First-principles data

Ni4Mo4O17(O2) in P1 by HSE06 -> clamped-ion dielectric permittivity ε(∞) 3.35, RI 1.83, birefringence δ 0.063, reflectivity below the band gap 0.086, electronic polarisability 42.7 Å³ per formula unit
Na3BiO4 in P2/c by r2SCAN -> clamped-ion dielectric permittivity ε(∞) 3.64, vibrational part of the static dielectric constant 7.13, RI 1.91, birefringence δ 0.215, reflectivity below the band gap 0.097, electronic polarisability 11.6 Å³ per formula unit
CoAgF5 in C2/c by r²SCAN+U and HSE06 -> clamped-ion dielectric permittivity ε(∞) 3.10, vibrational part of the static dielectric constant 3.89, RI 1.76, birefringence δ 0.364, reflectivity below the band gap 0.076, electronic polarisability 9.41 Å³ per formula unit
InP4N7 in Pmn21 by r2SCAN -> clamped-ion dielectric permittivity ε(∞) 4.90, vibrational part of the static dielectric constant 11.4, RI 2.21, birefringence δ 0.053, reflectivity below the band gap 0.143, electronic polarisability 19.2 Å³ per formula unit